Computed values

Hf2NbCo2 (Immm) by r²SCAN → elastic constant C<sub>44</sub> 39.9 GPa, elastic constant C<sub>55</sub> 43.5 GPa, elastic constant C<sub>66</sub> 49.7 GPa
CaTiIrO<sub>6</sub> (P-31c) by r²SCAN → K 103 GPa